At the r2SCAN level, CrMnSb2 [P-3m1] shows a d(log moment)/d(log volume) of 0.60 and a bulk modulus of 66.3 GPa.

According to r2SCAN, MnPd4Al3 [R-3m] has a d(log moment)/d(log volume) of 0.27 and a bulk modulus of 160 GPa.

According to r2SCAN, CeAuZn [Pnma] has a d(log moment)/d(log volume) of 0.51 and a bulk modulus of 69.1 GPa.

At the r²SCAN+rVV10 level, Y5Zn2Te2 [Cmce] shows a d(log moment)/d(log volume) of 0.45 and a bulk modulus of 62.3 GPa.